Calculated properties

r2SCAN gives amorphous Zr61W39 (remark: a learned potential made the glass; some cells are partly ordered) an isochoric specific heat capacity from harmonic phonons at 100 K of 0.144 kJ/(kg K), an isochoric specific heat capacity from harmonic phonons at 150 K of 0.169 kJ/(kg K), an isochoric specific heat capacity from harmonic phonons at 200 K of 0.180 kJ/(kg K), an isochoric specific heat capacity from harmonic phonons at 250 K of 0.185 kJ/(kg K), an isochoric specific heat capacity from harmonic phonons at room temperature of 0.189 kJ/(kg K) and an isochoric specific heat capacity from harmonic phonons at 400 K of 0.192 kJ/(kg K).
Boltzmann equation in r2SCAN gives Ag2GaInSe2Te2 in No. 5 (temperature: 300) an average lattice thermal conductivity at room temperature from the Boltzmann transport equation with r2SCAN of 0.69 W m-1 K-1, a lattice thermal conductivity along the least conductive direction at room temperature (BTE, r2SCAN) of 0.63 W m-1 K-1, a lattice thermal conductivity anisotropy ratio κ_max/κ_min at room temperature (BTE, r2SCAN) of 1.21, an average phonon broadening relative to mode frequency at room temperature from the BTE with the r2SCAN functional of 6.19 % and a ratio of coherence conductivity κc to total lattice thermal conductivity κL at room temperature (BTE with the r2SCAN functional) of 14.75 %.
r2SCAN gives HfZr2InN in P4/mmm an imaginary part of the interband dielectric function at 3 eV of 18 and an imaginary part of the interband dielectric function at 5 eV of 8.4.
r2SCAN+D3(BJ) gives MoS3SeTi in No. 156 (+1.5% uniaxial strain along [11-20]) a lowest zone-center optical phonon frequency (negative if imaginary) of 29.01 cm-1.
HSE06 gives Mg8SeTe7 in No. 42 (-1.5% biaxial strain in the (100) plane) a length of lattice vector a of 9.168 Å, a cell length b of 17.82 Å, a cell parameter along the c axis of 12.58 Å, a ρ_calc of 3.771 g/cm³, a mean nearest-neighbor separation of 2.714 Å and a distance from selenium to the closest atom in its first coordination shell of 2.584 Å.
r2SCAN+rVV10 with HSE06 band edges gives P63/mmc Co(0001) on R-3m B(10-11) (remark: this method failed a lab check: a barrier's change between two metals on one substrate) an n-SBH of 1.57 eV and a p-SBH of 0.483 eV.
r2SCAN predicts that CaO6PdSb2 in No. 146 (remark: doubtful: this method may have relaxed the cell to another structure than the given one) has a conduction-band effective mass of 0.92 m₀.
r2SCAN gives MgZrAl in P-62m a resistivity–mean free path product along the worst axis of 86.2 ×10⁻¹⁶ Ω m².